Task: estimate the the RPA on a reaction (on r2SCAN's orbitals, with some energies from r2SCAN+rVV10) result for CdBi2 [Pnnm] (reaction: uptake_O2) (remark: from its rivals).
Answer: exothermicity of O2 uptake (RPA) 5.09 eV per molecule

Task: estimate the PET-MAD-S 1.6 (machine-learned potential) result for trigonal GeSi6C [P3m1].
Answer: mean atomic volume 17.9 Å^3/atom

Q: What does r2SCAN with HSE06 band edges give for the Ge_Al defect in topaz-type Al2GeO4F2?
A: The (+1/-1) charge transition level above the VBM is 5.21 eV and the (+1/-1) charge transition level below the CBM is 1.25 eV.

Q: What does HSE06 + spin-orbit coupling give for hole carriers in orthorhombic CaTiN2 [Pmmn]?
A: The Seebeck coefficient (1e+18 cm⁻³ doping, 900 K) is 655 μV K⁻¹, the Seebeck coefficient (1e+19 cm⁻³ doping, 900 K) is 459 μV K⁻¹, the Seebeck coefficient (1e+20 cm⁻³ doping, 900 K) is 274 μV K⁻¹ and the Seebeck coefficient (1e+21 cm⁻³ doping, 900 K) is 133 μV K⁻¹.

Task: estimate the DFT-r2SCAN result for tetragonal HfZrSi [P4/nmm] (cell parameters taken from HfTiSi).
Answer: average nearest-neighbor distance 2.627 Å and avg. NN distance at the Zr site (8 neighbors) 2.706 Å

Q: What does r2SCAN+rVV10 give for cubic Fr2AgPuBr6 [Fm-3m]?
A: The E_above_hull is 0.0 meV per atom, the crystallographic density D_x is 5.86 g/cm^3 and the E_form (SOC) is -1.677 eV per atom.

Task: estimate the DFT-HSE06 result for B_Si-O_N in sinoite (disilicon dinitride oxide).
Answer: complex binding energy ((B_Si-O_N)^+1 formed from B_Si^0 + O_N^+1, positive means attraction) 0.95 eV, complex binding energy ((B_Si-O_N)^0 formed from B_Si^-1 + O_N^+1, positive means attraction) 2.01 eV and complex binding energy ((B_Si-O_N)^-2 formed from B_Si^-1 + O_N^-1, positive means attraction) -0.32 eV

Q: What does DFT-PBEsol give for orthorhombic Ti63Fe [Fmm2]?
A: The shear elastic modulus is 40 GPa and the Young's modulus is 107 GPa.

Q: What does r2SCAN+U give for Na2FeF6 [I4/mmm]?
A: The effective mass of electrons in the (001) plane is 1.5 m_e and the m_e*[001] is 1.2 m_e.

Q: What does DFT-r2SCAN give for hexagonal K3Sb7O9S3 [P63]?
A: The energy spacing of the two uppermost valence bands is 0.00 eV.

Task: estimate the r2SCAN+U result for orthorhombic Cs2KPuBr5 [Cmc21].
Answer: E_above_hull 32 meV per atom and crystallographic density D_x 4.11 g/cm^3

Q: What does optB88-vdW give for rock salt titanium monocarbide [Fm-3m]?
A: The average DOS within approximately ±0.2 eV of the Fermi level is 0.148 states/eV per atom.

Task: estimate the DFT-HSE06 result for tetragonal CsRb2MnO4 [I-42m].
Answer: highest Mn on-site moment magnitude within atom-centered spheres 1.59 μB

Task: estimate the r2SCAN+rVV10 result for cubic CuAl [Pm-3m].
Answer: average DOS within approximately ±0.4 eV of the Fermi level 0.299 states/eV per atom

Q: What does DFT-r2SCAN give for La4YMg3 [P4/mmm]?
A: The elastic constant C11 is 51.1 GPa, the elastic constant C12 is 23.7 GPa, the elastic constant C13 is 27.6 GPa, the elastic constant C33 is 40.7 GPa, the elastic constant C44 is 33.3 GPa and the elastic constant C66 is 33.3 GPa.

Task: estimate the DFT-r2SCAN result for NiPd3As8 [R-3].
Answer: unscreened intraband plasma energy 2.19 eV, ħω of the lowest plasmon 19.83 eV, solar absorptance α_s (opaque) 42 %, T_lum (film thickness 10 nm) 13 %, spectral width of the hyperbolic regime 0.00 eV and average interband ε₂ between 800 and 2500 nm 30

Task: estimate the DFT-r2SCAN result for Zr5NbRh4 [P4/mmm].
Answer: Zr 4d PDOS at E_F (states/eV/Zr atom) 0.73, Nb 4d PDOS at E_F (states/eV/Nb atom) 1.29 and Rh 4d PDOS at E_F (states/eV/Rh atom) 0.48

Task: estimate the r2SCAN+rVV10 with HSE06 band edges result for TeO3(01-12) (R-3c) with a ZnSb2O6(101) (P42/mnm) overlayer, coincidence cell 2.
Answer: valence-band edge of ZnSb2O6 above that of TeO3 0.894 eV and conduction-band edge of ZnSb2O6 above that of TeO3 0.560 eV

Task: estimate the r2SCAN+rVV10 result for triclinic C28H40Cl4N2Nb [P1].
Answer: m(Nb) 0.27 μB

Q: What does r2SCAN with HSE06 band edges give for the Ba_Pt defect in cubic Ba2PtZrO6 [Fm-3m] (remark: further charges may be stable)?
A: The zero-phonon line for electron capture in charge state -1 is 2.35 eV, the relaxation energy E_rel (electron capture, initial charge -1) is 1.20 eV, the mean phonon energy E_ph for capture of an electron by the -1 charge state is 57 meV, the free-to-bound emission peak (radiative electron capture, initial q = -1) is 1.15 eV and the emission linewidth at room temperature for electron capture by the -1 charge state is 0.69 eV.

Q: What does r2SCAN+rVV10 give for tetragonal Ba2CaAu3Bi4 [P-4m2]?
A: The shortest Au–Bi bond length is 2.79 Å, the shortest Ca–Bi bond length is 3.06 Å and the shortest Ba–Au bond length is 3.73 Å.

Q: What does DFT-r2SCAN give for Sr3MgHfSi3O12 [Ia-3]?
A: The crystallographic density D_x is 5.01 g/cm^3, the formation energy with respect to competing phases is 43 meV per atom and the cohesive energy E_c is 6.37 eV per atom.

Task: estimate the DFT-r2SCAN result for a neutral Al-on-Mn antisite in ScMn4Al8 [I4/mmm] (26-atom cell, from the pure elements) (remark: doubtful: a missing or small moment may come from starting with too little spin, or none).
Answer: formation energy 0.04 eV

Q: What does r2SCAN+U give for orthorhombic CsCaCrF6 [Imma]?
A: The ⟨q_Bader⟩(Cs) is 0.95 e, the ⟨q_Bader⟩(Ca) is 1.68 e, the ⟨q_Bader⟩(Cr) is 2.07 e and the ⟨q_Bader⟩(F) is -0.78 e.